First-principles data

| crystal | symmetry | method | average imaginary part of the interband relative permittivity (800–2500 nm) |
|---|---|---|---|
| C2SnTeTi4 | P-6m2, no. 187 | DFT-r2SCAN | 35 |
| C2MoY2 | P42/mnm, no. 136 | DFT-r2SCAN | 23 |
| Au3Cu12Ga | P4/mmm, no. 123 | DFT-r2SCAN | 22 |
| Ca2IrMg3 | P63/mmc, no. 194 | DFT-r2SCAN | 46 |
| AlGeMg4Pt2 | P-6m2, no. 187 | DFT-r2SCAN | 17 |
| ZrNiIn2 | Cmcm | DFT-r2SCAN | 37 |
| B6TaZr2 | P6/mmm, no. 191 | DFT-r2SCAN | 21 |
| GeTa5 | Cmmm, no. 65 | DFT-r2SCAN | 47 |
| AgSi3Sr2Zn4 | P-4m2, no. 115 | DFT-r2SCAN | 15 |
| SrInSi | P63/mmc | DFT-r2SCAN | 13 |
| Ga9Sc2Y | P4/mmm, no. 123 | DFT-r2SCAN | 29 |
| CuInN2Ti4 | P-6m2, no. 187 | DFT-r2SCAN | 38 |
| Ga3Ir2Ru | Cmmm, no. 65 | DFT-r2SCAN | 14 |
| AsBi2SbY4 | P2/m, no. 10 | r2SCAN+rVV10 | 9.1 |
| Ge2Hf2Nb | P4/mbm, no. 127 | DFT-r2SCAN | 29 |
| Si2Y3Zn3 | Cmcm, no. 63 | DFT-r2SCAN | 27 |
| Co2IrPt | R-3m, no. 166 | DFT-r2SCAN | 56 |
| SnNb3S6 | P63/mcm | DFT-r2SCAN | 2.4 |
| In2Sn4Sr3 | C2/m, no. 12 | DFT-r2SCAN | 13 |